titanium(IV) phosphide (space group Pnma)
functional: HSE12
near-Fermi-level density of states (DOS, window half-width ≈ 0.4 eV): 0.249 states/eV per atom

Nb3Si5C8 (space group P3m1), at a pressure of 6 GPa
functional: r²SCAN
near-Fermi-level density of states (DOS, window half-width ≈ 0.4 eV): 0.325 states/eV per atom

MnCoNi2Te8 (space group C2/m)
functional: r²SCAN
remark: not the ground state
near-Fermi-level density of states (DOS, window half-width ≈ 0.4 eV): 0.439 states/eV per atom
spin polarization near the Fermi level: 12.34 %
highest spin moment of any atom: 3.546 μB

Au6In5Bi (space group R32)
functional: GGA-PBEsol
near-Fermi-level density of states (DOS, window half-width ≈ 0.4 eV): 0.367 states/eV per atom

RuAlO4 (space group P21/c)
functional: r²SCAN
near-Fermi-level density of states (DOS, window half-width ≈ 0.4 eV): 0.259 states/eV per atom
spin polarization near the Fermi level: 27.85 %
highest spin moment of any atom: 1.609 μB

SmScP2 (space group R-3m)
functional: GGA-PBEsol
near-Fermi-level density of states (DOS, window half-width ≈ 0.4 eV): 1.994 states/eV per atom
spin polarization near the Fermi level: 88.31 %
highest spin moment of any atom: 5.194 μB

AgAl (space group Fmm2), Au substituting for Ag (site 2 of 4), 1 in 12
functional: r²SCAN+SOC
near-Fermi-level density of states (DOS, window half-width ≈ 0.4 eV): 0.333 states/eV per atom

SrInBi2 (space group P4/mmm), neutral In interstitial (In_i), calculated in a cell of 32 atoms
functional: GAM
near-Fermi-level density of states (DOS, window half-width ≈ 0.4 eV): 0.485 states/eV per atom

W2TiMoSe8 (space group Pmm2), shear strain of +0.75% between the [010] and [100] directions
functional: HSEsol+SOC
near-Fermi-level density of states (DOS, window half-width ≈ 0.4 eV): 0.199 states/eV per atom

Re4Al11 (space group P-1), neutral interstitial C atom (C_i), calculated in a cell of 30 atoms
functional: LDA
near-Fermi-level density of states (DOS, window half-width ≈ 0.4 eV): 0.288 states/eV per atom

Ca5Au2 (space group C2/c)
functional: v2-sregTM
near-Fermi-level density of states (DOS, window half-width ≈ 0.4 eV): 0.821 states/eV per atom

Pd2AuTl (space group P42/mmc), at 6 GPa
functional: GGA-PBEsol
near-Fermi-level density of states (DOS, window half-width ≈ 0.4 eV): 0.351 states/eV per atom

Y8As3Te4Se (space group R-3m), Zr substitutional on Y (Zr_Y) (next to 3 As and 3 Te), 1/16 substitution
functional: GGA-PBEsol
near-Fermi-level density of states (DOS, window half-width ≈ 0.4 eV): 0.396 states/eV per atom

V6Cr2Mo3In (space group Immm), at a pressure of 6 GPa
functional: r²SCAN+SOC
near-Fermi-level density of states (DOS, window half-width ≈ 0.4 eV): 0.750 states/eV per atom

FeGaGe (space group Fddd), Si substitutional on Ge (Si_Ge), 1/12 substitution
functional: r²SCAN
near-Fermi-level density of states (DOS, window half-width ≈ 0.4 eV): 0.425 states/eV per atom
spin polarization near the Fermi level: -13.09 %
net spin magnetization integrated over the cell: 17.84 μB
highest spin moment of any atom: 1.830 μB

Ti6Rh7Al16 (space group Fm-3m), neutral antisite Rh on the Ti sublattice (Rh_Ti), calculated in a cell of 29 atoms
functional: r²SCAN
near-Fermi-level density of states (DOS, window half-width ≈ 0.4 eV): 0.440 states/eV per atom